Q: What does r2SCAN give for tetragonal TaRu3 in I4/mmm?
A: The superconducting energy gap is 0.89 meV, the relative spread of SC gap values is 58 %, the London length λL is 43 nm, the coherence length is 63 nm, the phonon-enhanced Sommerfeld coefficient is 16 mJ/(K² mol of formula units) and the density of states at the Fermi level for both spins is 0.96 per eV per atom.

Task: estimate the r2SCAN result for tetragonal SrPdSi3 in I4mm.
Answer: superconducting energy gap 0.39 meV, relative spread of SC gap values 48 %, London length λL 47 nm, coherence length 270 nm, phonon-enhanced Sommerfeld coefficient 5.7 mJ/(K² mol of formula units) and density of states at the Fermi level for both spins 0.31 per eV per atom